Simulation summary

r2SCAN+rVV10 predicts that C7H10O5 (P1) has a mean on site force constant (C) of 799 N/m, a mean on site force constant (H) of 230 N/m and a mean on site force constant (O) of 470 N/m. r2SCAN meta-GGA gives tetragonal Mo5 Ta1 W2 (I4/mmm, #139) a colour CIELAB (L*) of 80, a colour CIELAB (a*) of 2, a colour CIELAB (b*) of -2 and a colour CIELAB (C*) of 3. r2SCAN meta-GGA predicts that Ba2PtCu (P21/m) has a width of hyperbolic range of 0.00 eV and a mean interband ε2 from 800 to 2500 nm of 14. HISS gives rhombohedral B1 In4 N1 P4 (R3m, #160) a calculated smallest direct gap of 0.411 eV and a hole mass (harmonic mean over directions) of 0.208 m_e. HSE06 hybrid DFT gives WMo3Se8 (P-6m2) a calculated band gap of 1.38 eV. PET-OMAD-S+D3(BJ) (machine-learned potential) predicts that triclinic C₅₄H₅₈Sn₂ (P1̄, #2) has a bulk modulus of 8 GPa. r2SCAN meta-GGA predicts that tetragonal As1 N1 Tc1 Th1 (P4/nmm, #129) has an interband ε2 (0.5 eV) of 13, an interband ε2 (0.75 eV) of 8.9, an interband ε2 (1 eV) of 7.5, an interband ε2 (1.25 eV) of 7.6, an interband ε2 (1.5 eV) of 7.2 and an interband ε2 (2 eV) of 15. DFT (PBEsol) gives monoclinic Ag1 Ga1 In2 (Cm, #8) (on the lattice of AgIn2Sn) a mean distance to the nearest neighbour of 2.937 Å and a mean distance from the Ga site to its 12 nearest neighbours of 3.130 Å. HSE06 + spin-orbit coupling gives GaAs/In0.5625Al0.1875Ga0.25P on GaAs(001) an electron barrier from the first layer into the second of 0.245 eV, a hole barrier from the first layer into the second of 0.536 eV, a calculated first layer's gap of 1.304 eV and a calculated second layer's gap of 2.085 eV. DFT (PBEsol) predicts that tetragonal Ag2 Mg1 Si1 Te4 (I4̄2m, #121) (-3% biaxial strain in the (100) plane) has a lowest optical phonon at the zone centre (negative if imaginary) of 15.89 cm⁻¹. r2SCAN+U predicts that ZrVF6 (Fm-3m) has a bulk over shear modulus of 2.33, a longitudinal sound speed of 6.41 km/s, a transverse sound speed of 3.35 km/s, a mean sound speed of 3.74 km/s, a Debye temperature of 434 K and a minimum lattice thermal conductivity of 1.1 W/(m K). r2SCAN meta-GGA predicts that tetragonal Ba2 Ga3 Ge4 Zn1 (P4̄m2, #115) has a mean Bader charge (Ba) of 1.27 e, a mean Bader charge (Zn) of 0.09 e, a mean Bader charge (Ga) of 0.03 e and a mean Bader charge (Ge) of -0.68 e. r2SCAN meta-GGA predicts that Na6AuF12 (P-1) has a distance to the next valence band of its spin of 0.07 eV and a distance to the valence top of the other spin of 0.04 eV. r2SCAN+rVV10 predicts that cubic Cs6 O3 Te2 (Pm3̄m, #221) has a formation energy of -1.47 eV/atom. r2SCAN with HSE06 band edges gives fluorine on the sulfur site in 15R-zinc(II) sulfide (site 3a at 0 0 0.58) a transition level above valence band (+1/-1) of 2.53 eV and a transition level below conduction band (+1/-1) of 0.89 eV. r2SCAN meta-GGA predicts that Nb2W3Mo3 (Immm) has a states at the Fermi level of 0.42 per eV per atom.